## Sr₄BiAsI₂ (P2/m, No. 10)
r²SCAN+rVV10 results
unit cell volume: 303.0 Å³
number of atoms in the cell: 8
volume per atom: 37.87 Å³

## Fe₉Al₂Si (P3̄m1, No. 164)
DFT (PBEsol) results
unit cell volume: 137.4 Å³
number of atoms in the cell: 12

## La₄GeAs₂Te (P2/m, No. 10)
r²SCAN+rVV10 results
unit cell volume: 246.2 Å³
number of formula units Z: 1
volume per atom: 30.78 Å³

## FeSn2 (I4/mcm)
DFT (r2SCAN) results
unit cell volume: 230.6 Å³
number of atoms in the cell: 12

## Ge₄F₄I₃Br (Cm, No. 8)
vdW-DF3-opt1 results
unit cell volume (Z = 2): 565.2 Å³
volume per atom: 23.55 Å³

## RhCuAl₂ (Fm3̄m, No. 225)
PET-OMat-S (machine-learned potential) results
unit cell volume (16 atoms): 215.2 Å³

## TiSn3S4Te4 (C2/m)
DFT (PBEsol) results
unit cell volume: 639.2 Å³
number of atoms in the cell: 24
volume per atom: 26.63 Å³

## ordered Cs₀.₅Rb₀.₂₅K₀.₂₅Cl (P2/m, No. 10)
optPBE-vdW results
unit cell volume: 306.6 Å³
number of atoms in the cell: 8

## MgNb₂Rh₃ (P4/mmm, No. 123)
PET-OMAD-S (machine-learned potential) results
unit cell volume (Z = 1): 91.22 Å³

## HfO2 (Pca21)
hybrid DFT (HSE06) results
unit cell volume: 133.6 Å³
number of formula units Z: 4
volume per atom: 11.14 Å³

## ordered Cd₀.₅Zn₀.₅Te (Pmn2₁, No. 31)
DFT (PBEsol) results
unit cell volume: 247.3 Å³
number of atoms in the cell: 8
volume per atom: 30.91 Å³

## PbCdSSe (P63mc)
BEEF-vdW results
unit cell volume: 270.8 Å³
number of formula units Z: 2

## ZrWO₅ (C2/c, No. 15)
hybrid DFT (HSE06) results
unit cell volume: 494.2 Å³
number of formula units Z: 4
volume per atom: 17.65 Å³

## CaIr3 (P3m1)
DFT (r2SCAN) results
unit cell volume: 1364 Å³
number of atoms in the cell: 80

## VCoSi (Pnma)
DFT (r2SCAN) results
unit cell volume (Z = 4): 141.2 Å³

## SnSeO₄ (Pnma, No. 62)
DFT (PBEsol) results
unit cell volume (24 atoms): 371.6 Å³
volume per atom: 15.48 Å³